First-principles data

Crystal & Symmetry & Theory & Result \\
\hline
orthorhombic neptunium diantimonide & Cmce & r2SCAN+rVV10 & mean Bader basin volume (Np) 23.0 Å³; mean Bader basin volume (Sb) 30.8 Å³ \\
tetragonal Sc$_2$Fe$_5$AlB$_2$ & P4/mbm & DFT (r2SCAN) & mean Bader basin volume (Sc) 9.8 Å³; mean Bader basin volume (Fe) 13.9 Å³; mean Bader basin volume (Al) 11.0 Å³; mean Bader basin volume (B) 9.8 Å³ \\
rhombohedral PrZnPO & - & DFT (r2SCAN) & mean Bader basin volume (Pr) 18.4 Å³; mean Bader basin volume (Zn) 13.6 Å³; mean Bader basin volume (P) 25.4 Å³; mean Bader basin volume (O) 15.1 Å³ \\
rhombohedral BaSrPI & R3m & r2SCAN+rVV10 & mean Bader basin volume (Ba) 29.7 Å³; mean Bader basin volume (Sr) 21.1 Å³; mean Bader basin volume (P) 43.6 Å³; mean Bader basin volume (I) 53.2 Å³ \\
C17H14ClNO2 & P-1 & r2SCAN+rVV10 & mean Bader basin volume (C) 10.1 Å³; mean Bader basin volume (H) 6.3 Å³; mean Bader basin volume (O) 13.6 Å³; mean Bader basin volume (N) 14.6 Å³; mean Bader basin volume (Cl) 31.5 Å³ \\
tetragonal V$_5$Mo$_4$Re & P4/mmm & DFT (r2SCAN) & mean Bader basin volume (V) 10.4 Å³; mean Bader basin volume (Mo) 17.6 Å³; mean Bader basin volume (Re) 19.4 Å³ \\
tetragonal Hf$_3$Ir$_2$Zn & P4/mmm & DFT (r2SCAN) & mean Bader basin volume (Hf) 13.5 Å³; mean Bader basin volume (Ir) 23.1 Å³; mean Bader basin volume (Zn) 18.2 Å³ \\
cubic CaMgZnGa & F$\bar{4}$3m & DFT (r2SCAN) & mean Bader basin volume (Ca) 13.7 Å³; mean Bader basin volume (Mg) 7.5 Å³; mean Bader basin volume (Zn) 27.9 Å³; mean Bader basin volume (Ga) 33.1 Å³ \\
C14H14CuN2O6 & P-1 & r2SCAN+rVV10 & mean Bader basin volume (N) 12.7 Å³; mean Bader basin volume (H) 5.7 Å³; mean Bader basin volume (Cu) 9.3 Å³; mean Bader basin volume (C) 9.5 Å³; mean Bader basin volume (O) 15.9 Å³ \\
monoclinic Ba$_5$Bi$_2$O$_{10}$ & Cc & DFT (r2SCAN) & mean Bader basin volume (Ba) 25.2 Å³; mean Bader basin volume (Bi) 12.7 Å³; mean Bader basin volume (O) 16.2 Å³ \\
tetragonal Zr$_2$Pt$_2$AlSb & I$\bar{4}$2d & DFT (r2SCAN) & mean Bader basin volume (Zr) 14.6 Å³; mean Bader basin volume (Pt) 30.4 Å³; mean Bader basin volume (Al) 9.5 Å³; mean Bader basin volume (Sb) 25.5 Å³ \\
monoclinic Ca$_2$MgSn$_3$Te$_6$ & C2/m & r2SCAN+rVV10 & mean Bader basin volume (Ca) 14.8 Å³; mean Bader basin volume (Mg) 7.4 Å³; mean Bader basin volume (Sn) 25.6 Å³; mean Bader basin volume (Te) 43.8 Å³ \\
MgSc2NbN4 & P2/m & DFT (r2SCAN) & mean Bader basin volume (Mg) 4.6 Å³; mean Bader basin volume (Sc) 8.5 Å³; mean Bader basin volume (Nb) 10.4 Å³; mean Bader basin volume (N) 13.6 Å³ \\
tetragonal NaPuMo$_2$O$_8$ & I$\bar{4}$ & r2SCAN+U & mean Bader basin volume (Na) 8.3 Å³; mean Bader basin volume (Pu) 17.4 Å³; mean Bader basin volume (Mo) 9.7 Å³; mean Bader basin volume (O) 14.3 Å³ \\
monoclinic In$_2$NpBr$_6$ & P2$_1$/c & r2SCAN+U & mean Bader basin volume (In) 32.0 Å³; mean Bader basin volume (Np) 19.4 Å³; mean Bader basin volume (Br) 40.2 Å³ \\
cubic La$_3$Ni$_3$Bi$_4$ & I$\bar{4}$3d & DFT (r2SCAN) & mean Bader basin volume (La) 22.6 Å³; mean Bader basin volume (Ni) 17.1 Å³; mean Bader basin volume (Bi) 31.9 Å³ \\
tetragonal Pt$_9$CuSb$_2$ & P4/mmm & DFT (r2SCAN) & mean Bader basin volume (Pt) 16.7 Å³; mean Bader basin volume (Cu) 10.3 Å³; mean Bader basin volume (Sb) 14.9 Å³ \\
tetragonal SrIr$_2$GeAs & I4mm & DFT (r2SCAN) & mean Bader basin volume (Sr) 18.8 Å³; mean Bader basin volume (Ir) 21.0 Å³; mean Bader basin volume (Ge) 19.1 Å³; mean Bader basin volume (As) 20.1 Å³ \\
cubic V$_8$C$_7$ & P4$_3$32 & DFT (r2SCAN) & mean Bader basin volume (V) 8.4 Å³; mean Bader basin volume (C) 10.8 Å³ \\
orthorhombic Cs$_2$LiLuAs$_2$ & Ibam & r2SCAN+rVV10 & mean Bader basin volume (Cs) 39.2 Å³; mean Bader basin volume (Li) 4.3 Å³; mean Bader basin volume (Lu) 17.3 Å³; mean Bader basin volume (As) 46.2 Å³ \\
tetragonal RhPt$_6$Zn & P4/mmm & DFT (r2SCAN) & mean Bader basin volume (Rh) 13.3 Å³; mean Bader basin volume (Pt) 16.0 Å³; mean Bader basin volume (Zn) 9.8 Å³ \\
rhombohedral Cs$_2$K$_2$CdSb$_2$ & R$\bar{3}$m & r2SCAN+rVV10 & mean Bader basin volume (Cs) 44.9 Å³; mean Bader basin volume (K) 28.5 Å³; mean Bader basin volume (Cd) 46.7 Å³; mean Bader basin volume (Sb) 66.7 Å³ \\
RbSnPO4 & P21/m & DFT (r2SCAN) & mean Bader basin volume (Rb) 27.1 Å³; mean Bader basin volume (Sn) 29.2 Å³; mean Bader basin volume (P) 2.9 Å³; mean Bader basin volume (O) 17.4 Å³ \\
CsMgVBr6 & C2 & r2SCAN+U+rVV10 & mean Bader basin volume (Cs) 39.4 Å³; mean Bader basin volume (Mg) 5.8 Å³; mean Bader basin volume (V) 10.3 Å³; mean Bader basin volume (Br) 38.0 Å³ \\
tetragonal LiLaOS & P4/nmm & DFT (r2SCAN) & mean Bader basin volume (Li) 3.4 Å³; mean Bader basin volume (La) 19.8 Å³; mean Bader basin volume (O) 13.1 Å³; mean Bader basin volume (S) 34.2 Å³ \\
monoclinic ZnTiAs$_2$O$_6$ & Cm & DFT (r2SCAN) & mean Bader basin volume (Zn) 10.6 Å³; mean Bader basin volume (Ti) 7.3 Å³; mean Bader basin volume (As) 16.4 Å³; mean Bader basin volume (O) 14.3 Å³ \\
trigonal Sc$_3$NiIr$_2$ & P$\bar{3}$m1 & DFT (r2SCAN) & mean Bader basin volume (Sc) 9.9 Å³; mean Bader basin volume (Ni) 17.4 Å³; mean Bader basin volume (Ir) 25.5 Å³ \\
hexagonal BaPd$_6$Sb$_4$ & P$\bar{6}$m2 & DFT (r2SCAN) & mean Bader basin volume (Ba) 24.5 Å³; mean Bader basin volume (Pd) 18.9 Å³; mean Bader basin volume (Sb) 21.4 Å³ \\
tetragonal Y$_4$Ir & I4/m & DFT (r2SCAN) & mean Bader basin volume (Y) 25.8 Å³; mean Bader basin volume (Ir) 38.1 Å³ \\
tetragonal Li$_2$YbVF$_8$ & I$\bar{4}$ & r2SCAN+U & mean Bader basin volume (Li) 3.0 Å³; mean Bader basin volume (Yb) 11.3 Å³; mean Bader basin volume (V) 7.8 Å³; mean Bader basin volume (F) 12.7 Å³ \\
BPS4 & I222 & r2SCAN+rVV10 & mean Bader basin volume (B) 3.7 Å³; mean Bader basin volume (P) 10.5 Å³; mean Bader basin volume (S) 29.0 Å³ \\
Mg3NiRh2Sn3 & P-62m & DFT (r2SCAN) & mean Bader basin volume (Mg) 5.9 Å³; mean Bader basin volume (Ni) 16.8 Å³; mean Bader basin volume (Rh) 26.6 Å³; mean Bader basin volume (Sn) 23.4 Å³ \\